Simulation summary

AlRu2W (Fm-3m, #225) | PBE+SOC | mean density of states in a window of roughly ±0.2 eV centred on E_F: 0.956 states/eV per atom | average Fermi velocity: 2.333 10⁵ m/s
CN2NbTi2 (P3m1, #156) | LDA | mean density of states in a window of roughly ±0.2 eV centred on E_F: 0.379 states/eV per atom
CrB-type BMo(001) slab, 4.6 Å film | PBE | mean density of states in a window of roughly ±0.2 eV centred on E_F: 0.808 states/eV per atom
CGe2Si (P-4m2, #115), -2% uniaxial strain along [001] | r2SCAN | mean density of states in a window of roughly ±0.2 eV centred on E_F: 0.038 states/eV per atom | E_strained − E_unstrained: 3.858 meV atom⁻¹ | uniaxial normal stress (compression negative): -3.651 GPa
δ-TiH2 (Fm-3m) | PBE | mean density of states in a window of roughly ±0.2 eV centred on E_F: 0.582 states/eV per atom | average Fermi velocity: 1.897 10⁵ m/s
Au2InSn (P-6m2, #187) | PBEsol | mean density of states in a window of roughly ±0.2 eV centred on E_F: 0.311 states/eV per atom | G_H: 22.45 GPa | Hill-averaged Young's modulus: 62.24 GPa | single-crystal elastic constant C11: 106.6 GPa | single-crystal elastic constant C12: 86.60 GPa | single-crystal elastic constant C13: 70.94 GPa
CMoV (P3m1, #156) | PBE | mean density of states in a window of roughly ±0.2 eV centred on E_F: 0.476 states/eV per atom | average Fermi velocity: 4.696 10⁵ m/s
TaHf2N3 (P-6m2), on the lattice of TaNb2N3 | PBE | mean density of states in a window of roughly ±0.2 eV centred on E_F: 0.519 states/eV per atom
hexagonal Ag2O (P-3m1) | PBE | mean density of states in a window of roughly ±0.2 eV centred on E_F: 0.661 states/eV per atom | average Fermi velocity: 3.449 10⁵ m/s
NW2 (I41/amd, #141) | PBEsol | mean density of states in a window of roughly ±0.2 eV centred on E_F: 0.572 states/eV per atom | directionally averaged bare plasma frequency: 5.652 eV | bare in-plane plasma frequency ω_p,ab: 5.873 eV | intraband plasma frequency ω_p (E ∥ c): 5.182 eV | direction-averaged ρλ: 8.273 10⁻¹⁶ Ω m² | in-plane ρ_0 × λ (⊥ c): 7.776 10⁻¹⁶ Ω m²
W2BSi (P-6m2), on the lattice of W2CSi | PBEsol | mean density of states in a window of roughly ±0.2 eV centred on E_F: 0.676 states/eV per atom | average Fermi velocity: 3.656 10⁵ m/s | directionally averaged bare plasma frequency: 5.056 eV | bare in-plane plasma frequency ω_p,ab: 4.457 eV | intraband plasma frequency ω_p (E ∥ c): 6.080 eV | direction-averaged ρλ: 8.491 10⁻¹⁶ Ω m²
CSi (Cm, #8) | PBEsol | mean density of states in a window of roughly ±0.2 eV centred on E_F: 0.149 states/eV per atom